| Formula | Space group | Theory | Result |
|---|---|---|---|
| Ag4Zn5Al2 | No. 10 | r²SCAN | unit cell volume 179.9 Å³; number of atoms in the cell 11 |
| ZnGa2SnP4 | Pmn21 | r²SCAN | unit cell volume (Z = 2) 342.2 Å³ |
| Cs2TlSbCl6 | No. 225 | r2SCAN+rVV10 | unit cell volume (40 atoms) 1402 Å³ |
| Th3Pt4Sb4 | I-42m | r²SCAN | unit cell volume 609.2 Å³; number of formula units Z 2 |
| Si3GeO8 | No. 5 | MACE-MPA-0 (machine-learned potential) | unit cell volume 376.8 Å³; number of formula units Z 2 |
| ScW2B6 | No. 191 | GGA-PBEsol | unit cell volume (9 atoms) 79.25 Å³; volume per atom 8.805 Å³ |
| ordered InGa0.5Al0.5O3 | No. 146 | MACE-MPA-0+D3(BJ) (machine-learned potential) | unit cell volume (hexagonal axes) 323.3 Å³; number of atoms in the cell 30 |
| Ga5AlP6 | P3m1 | MACE-MPA-0 (machine-learned potential) | unit cell volume (Z = 1) 251.7 Å³ |
| YScCl6 | R3 | PBE+D3(BJ) | unit cell volume (hexagonal axes) 655.4 Å³; number of atoms in the cell 24 |
| Ta16S31 | No. 160 | r²SCAN | unit cell volume (hexagonal axes, 141 atoms) 2984 Å³ |
| Zr2Cu2SnSiP2 | No. 115 | HSE | unit cell volume 130.1 Å³; number of formula units Z 1 |
| MoB4 (molybdenum tetraboride) | No. 194 | HSE | unit cell volume (10 atoms) 81.16 Å³ |
| Cs2KMoBr6 | Fm-3m | MACE-MPA-0 (machine-learned potential) | unit cell volume 1559 Å³; number of formula units Z 4; volume per atom 38.99 Å³ |
| TaNi2Cu | No. 119 | GGA-PBEsol | unit cell volume (8 atoms) 98.06 Å³ |
| CrSeI | No. 131 | r²SCAN | unit cell volume 320.3 Å³; number of atoms in the cell 12 |
| Mn2FeSn3 | No. 65 | r²SCAN | unit cell volume (Z = 2) 232.7 Å³; volume per atom 19.39 Å³ |